First-principles data

[r2SCAN+rVV10] C10H20N4O4S (P-1): computed band gap E_g = 3.8 eV
[PBE0+SOC] ordered Mg0.4Zn0.6S0.4Te0.6 (R3m): computed band gap E_g = 2.0 eV
[PBE0] ordered SrZr0.5Ti0.5O3 (C2/m), (001) biaxial strain, ε = +0.8%: computed band gap E_g = 4.9 eV
[HSE06] In2Si0.2Ge1.8O7 (C2/m), random substitutional alloy: computed band gap E_g = 3.9 eV
[r2SCAN+rVV10] ThTe4 (I422): computed band gap E_g = 0.1 eV
[HSE06] CsRbMoS4 (P21/m): computed band gap E_g = 2.6 eV
[r2SCAN] HfRh2IrB (P4/mmm): computed band gap E_g = 0.0 eV
[DD-r2SCANH with spin-orbit coupling] MgGeTeO6 (P42nm): computed band gap E_g = 4.3 eV
[G0W0 with spin-orbit coupling] PtGeTe (Pca21): computed band gap E_g = 0.4 eV
[HSE06] K2S3 (Cmc21): computed band gap E_g = 2.4 eV
[HSE06] Mn3B7O13Br (F-43c): computed band gap E_g = 5.4 eV
[HSE06] Dy2CuGa (P4/mmm), -1.5% uniaxial deformation along [001] (remark: not the ground state): computed band gap E_g = 0.0 eV
[r2SCAN+rVV10] CsAgIn2I8 (P-3): computed band gap E_g = 2.1 eV
[HSE12] Bi2AsSe (C2/m): computed band gap E_g = 0.0 eV
[DD-RSH-CAM] NaAgIn2S4 (I-4): computed band gap E_g = 2.9 eV
[r2SCAN+rVV10] Hf2AsTe2 (R-3m): computed band gap E_g = 0.0 eV
[r2SCAN] CsYBeF6 (P21/m): computed band gap E_g = 8.4 eV
[HSE06] YCrI6 (C2): computed band gap E_g = 1.9 eV
[r2SCAN+U] Mg2Ni9O13 (C2/m): computed band gap E_g = 0.0 eV
[RS-DDH+SOC] K3Na2AuO2Te (P-4m2): computed band gap E_g = 3.5 eV
[r2SCAN] calcite-type AlBO3: computed band gap E_g = 6.9 eV
[r2SCAN+rVV10] CsAgUTe3 (Cmcm): computed band gap E_g = 0.6 eV
[r2SCAN] ScMn2Ga5 (I4/mmm), spins alternating (101) planes: computed band gap E_g = 0.0 eV
[r2SCAN+rVV10] HgGaCl4 (P-1): computed band gap E_g = 3.2 eV